DFT results

| compound | symmetry | system | expt. | method | calculated bandgap energy [eV] |
|---|---|---|---|---|---|
| GeGaAsTe | P3m1 | - | - | LDA+SOC | 0.00 |
| antifluorite Rb2O | Fm-3m | - | - | HSE | 2.78 |
| CuIr7 | Fm-3m | - | - | r2SCAN-L | 0.00 |
| CaYMnZrO6 | Cc | - | - | r²SCAN | 0.49 |
| LaCo2GeP | I4mm | - | - | HSE | 0.00 |
| WFe2AuN | P4/mmm | on the lattice of CrFe2AuN | - | LDA | 0.00 |
| EuRh2 | Fd-3m | - | - | HSE | 0.00 |
| TlBrF | Pm | - | - | HSE | 2.51 |
| Ta6BeGe2 | P-62m | - | - | GGA-PBEsol | 0.00 |
| AuZn2Ge | P63/mmc | - | - | HSE | 0.00 |
| Sr2NpHfO6 | C2/m | - | - | HSE | 3.77 |
| Cr2GeTe6 | P-31m | - | - | r2SCAN+rVV10 | 0.00 |
| Pb2CuS3 | Immm | - | - | HSE12 | 0.00 |
| ytterbium pyrogermanate | Fd-3m | - | - | HSE | 4.58 |
| In4AlSb5 | I-4m2 | - | - | B3PW91 | 0.69 |
| Cd5MnCl12 | C2/m | - | - | r2SCAN+U+rVV10 | 3.63 |
| pyrochlore Y2Hf2O7 | Fd-3m | - | - | HSE | 4.81 |
| Ti2ON2 | P1 | - | - | HSE | 2.10 |
| Cs4Ag2PAs | P-6m2 | on the lattice of Cs4Na2PAs | - | HSE | 0.18 |
| NaBi3O4Br2 | Amm2 | - | - | HISS | 3.64 |
| Pb3Se2Br2 | P-1 | - | Pb3Se2Br2 (cubic): band gap = 1.48 eV | GW (G0W0@r2SCAN) | 1.80 |
| SrCaTi2Pd4Sb4 | I-4 | - | - | r²SCAN | 0.43 |
| CsRbWO4 | I-4 | - | - | SCAN+rVV10 | 4.75 |
| SiC | P6cc | - | SiC (phase not stated): band gap = 3.23 eV (one of several polytypes) | HSE | 3.55 |